First-principles data

We ran DFT (r2SCAN) on Au15Pd2Sr2 (R-3m, rhombohedral) and found that its states at the Fermi level per eV per atom of its element (Sr 4d) is 0.27, its states at the Fermi level per eV per atom of its element (Pd 4d) is 0.28 and its states at the Fermi level per eV per atom of its element (Au 5d) is 0.087.
We ran DFT (r2SCAN) on MnNi14Al (P4/mmm) and found that its states at the Fermi level per eV per atom of its element (Mn 3d) is 0.35, its states at the Fermi level per eV per atom of its element (Ni 3d) is 1.14 and its states at the Fermi level per eV per atom of its element (Al 3p) is 0.25.
When Ba8InPt2Rh (P2/m, monoclinic) is calculated with DFT (r2SCAN), the states at the Fermi level per eV per atom of its element (Ba 5d) is 0.53, the states at the Fermi level per eV per atom of its element (Rh 4d) is 0.096, the states at the Fermi level per eV per atom of its element (Pt 5d) is 0.047, the states at the Fermi level per eV per atom of its element (In 5s) is 0.027 and the states at the Fermi level per eV per atom of its element (In 5p) is 1.10.
We ran r2SCAN+rVV10 on Y5PdSb2 (Pnma) and found that its states at the Fermi level per eV per atom of its element (Y 4d) is 0.69, its states at the Fermi level per eV per atom of its element (Pd 4d) is 0.11, its states at the Fermi level per eV per atom of its element (Sb 5s) is 0.008 and its states at the Fermi level per eV per atom of its element (Sb 5p) is 0.077.
We ran DFT (r2SCAN) on BaO6 (Pbca, orthorhombic) and found that its states at the Fermi level per eV per atom of its element (Ba 5d) is 0.027 and its states at the Fermi level per eV per atom of its element (O 2p) is 0.11.
When CoRhV2 (P4/mmm, tetragonal) is calculated with DFT (r2SCAN), the states at the Fermi level per eV per atom of its element (V 3d) is 1.34, the states at the Fermi level per eV per atom of its element (Co 3d) is 0.57 and the states at the Fermi level per eV per atom of its element (Rh 4d) is 0.40.
We ran DFT (r2SCAN) on Al4Y3Zn2 (C2/m, monoclinic) and found that its states at the Fermi level per eV per atom of its element (Y 4d) is 0.98, its states at the Fermi level per eV per atom of its element (Zn 3d) is 0.017 and its states at the Fermi level per eV per atom of its element (Al 3p) is 0.28.
We ran DFT (r2SCAN) on ScNb2Pt9 (P4/mmm) and found that its states at the Fermi level per eV per atom of its element (Sc 3d) is 0.17, its states at the Fermi level per eV per atom of its element (Nb 4d) is 2.13 and its states at the Fermi level per eV per atom of its element (Pt 5d) is 0.27.
When PdSc4Zn3 (P4/mmm, tetragonal) is calculated with DFT (r2SCAN), the states at the Fermi level per eV per atom of its element (Sc 3d) is 1.03, the states at the Fermi level per eV per atom of its element (Pd 4d) is 0.16 and the states at the Fermi level per eV per atom of its element (Zn 3d) is 0.020.
When LaScPd2Ge2 (P-3m1) is calculated with DFT (r2SCAN), the states at the Fermi level per eV per atom of its element (La 5d) is 0.50, the states at the Fermi level per eV per atom of its element (La 4f) is 0.072, the states at the Fermi level per eV per atom of its element (Sc 3d) is 0.34, the states at the Fermi level per eV per atom of its element (Pd 4d) is 0.19, the states at the Fermi level per eV per atom of its element (Ge 4s) is 0.011 and the states at the Fermi level per eV per atom of its element (Ge 4p) is 0.35.
When Co8Hf3In (P3m1, trigonal) is calculated with DFT (r2SCAN), the states at the Fermi level per eV per atom of its element (Hf 5d) is 0.48, the states at the Fermi level per eV per atom of its element (Co 3d) is 1.10, the states at the Fermi level per eV per atom of its element (In 5s) is 0.032 and the states at the Fermi level per eV per atom of its element (In 5p) is 0.29.
We ran DFT (r2SCAN) on YAg3 (I4/mmm) and found that its states at the Fermi level per eV per atom of its element (Y 4d) is 1.01 and its states at the Fermi level per eV per atom of its element (Ag 4d) is 0.044.
When MnRuV (P3m1, trigonal) is calculated with DFT (r2SCAN), the states at the Fermi level per eV per atom of its element (V 3d) is 0.61, the states at the Fermi level per eV per atom of its element (Mn 3d) is 0.47 and the states at the Fermi level per eV per atom of its element (Ru 4d) is 0.42.
We ran DFT (r2SCAN) on Cu6Ni5Pd (Immm, orthorhombic) and found that its states at the Fermi level per eV per atom of its element (Ni 3d) is 1.16, its states at the Fermi level per eV per atom of its element (Pd 4d) is 0.30 and its states at the Fermi level per eV per atom of its element (Cu 3d) is 0.24.
When Pt3Y7 (P6_3mc, hexagonal) is calculated with DFT (r2SCAN), the states at the Fermi level per eV per atom of its element (Y 4d) is 1.26 and the states at the Fermi level per eV per atom of its element (Pt 5d) is 0.16.
When GaSr2Zn4 (P2_1/m, monoclinic) is calculated with DFT (r2SCAN), the states at the Fermi level per eV per atom of its element (Sr 4d) is 0.66, the states at the Fermi level per eV per atom of its element (Zn 3d) is 0.007, the states at the Fermi level per eV per atom of its element (Ga 4s) is 0.043 and the states at the Fermi level per eV per atom of its element (Ga 4p) is 0.46.